Crystal & Space group & Functional & Result \\
\hline
Heusler Ru2MnGe & - & optB88-vdW & volume of the conventional unit cell 216.0 Å³; number of atoms in the cell 16; volume per atom 13.50 Å³ \\
Cu2CdGeTe3Se & Cm & r²SCAN+rVV10 & volume of the conventional unit cell (Z = 2) 428.0 Å³ \\